Simulation summary

NbSeBr2 (C2, #5) by vdW-DF-cx → computed direct gap Eg,dir 1.047 eV